DFT results

DFT-LDA predicts that C36H32O4 in P-1 has a calculated band gap of 3.28 eV.
r2SCAN meta-GGA gives Ba3O2 in I41md an atomic volume of 37.1 Å³/atom.
r2SCAN+rVV10 with HSE06 band edges gives the GeAsSe (001)/BaHCl (001) heterointerface a valence-band edge of GeAsSe above that of BaHCl of 0.330 eV and a conduction-band edge of GeAsSe above that of BaHCl of -1.83 eV.
HSE06 hybrid DFT gives Pb7Ge4Si in P3m1 a calculated band gap of 0.00 eV.
r2SCAN+rVV10 gives Rh(111) on Ta2O5(100) (B-type pentoxide structure) (remark: this method failed a lab check: a work of adhesion's change between two substrates) an ideal work of separation (W_sep) of 1.26 J/m^2, an adhesion work (no more than twice the surface energy of the metal) of 1.26 J/m^2 and an equilibrium contact angle of 122 °.
DFT (PBEsol) predicts that Sn5SeTe4 in R-3m has a minimum optical phonon frequency ω_min at the Γ point (imaginary modes negative) of 29.80 cm^-1.
r2SCAN meta-GGA predicts that WCoP in Pnma has a density of electronic states at εF of 0.37 per eV per atom.
r2SCAN meta-GGA predicts that TiV5Mo4 in P4/mmm has a total magnetic moment per atom of 0.19 μ_B/atom.
HSE06 hybrid DFT predicts that Gd4Zr3O12 in P-1 has a calculated minimum direct band gap of 5.77 eV.
HSE06 hybrid DFT gives FeIrO4 in I41md a magnitude of the largest Fe magnetic moment within atomic spheres of 3.96 μ_B, a magnitude of the largest Ir magnetic moment within atomic spheres of 0.75 μ_B and a magnitude of the largest O magnetic moment within atomic spheres of 0.12 μ_B.
r2SCAN+rVV10 predicts that AgSe3I in Pmna has an electron m* (∥ c) of 0.31 m0, a conduction-band effective mass along b of 1.1 m0 and an electron effective mass along [100] of 1.5 m0.
r2SCAN meta-GGA gives SrIrIn2Ga2 in Pmma a plasma frequency ωp of 3.34 eV, an rms band velocity at the Fermi level of 6.39 ×10⁵ m/s, a resistivity–mean free path product (ρλ) of 30.2 ×10⁻¹⁶ Ω m², a minimum plasma frequency of 2.76 eV, a Drude plasma energy (maximum over directions) of 4.14 eV and a product of bulk resistivity and mean free path (ρ0λ) along the optimal axis of 20.0 ×10⁻¹⁶ Ω m².